zirconium copper arsenide (Zr₂CuAs) in Amm2
functional: r²SCAN
energy above hull: 23 meV/atom
cohesive energy: 5.34 eV/atom
states at Fermi level: 0.55 per eV per atom
unenhanced Sommerfeld coefficient: 5.20 mJ/(mol K²)
density: 7.38 g/cm³

Fe-Pt-Cu compound FePt₅Cu₄ in P4/mmm
functional: r²SCAN
energy above hull: 31 meV/atom
cohesive energy: 5.07 eV/atom
states at Fermi level: 0.58 per eV per atom
unenhanced Sommerfeld coefficient: 13.7 mJ/(mol K²)
density: 15.74 g/cm³
formation energy with spin-orbit coupling: -0.194 eV/atom

Ba-Pd-Ga compound Ba₂PdGa₁₀ in I4/mmm
functional: r²SCAN
energy above hull: 2 meV/atom
cohesive energy: 3.31 eV/atom
states at Fermi level: 0.30 per eV per atom
unenhanced Sommerfeld coefficient: 9.2 mJ/(mol K²)
density: 6.56 g/cm³

Mn-Ga compound Mn₆Ga₅ in C2/m
functional: r²SCAN
energy above hull: 56 meV/atom
cohesive energy: 3.22 eV/atom
states at Fermi level: 0.53 per eV per atom
unenhanced Sommerfeld coefficient: 13.9 mJ/(mol K²)
density: 6.92 g/cm³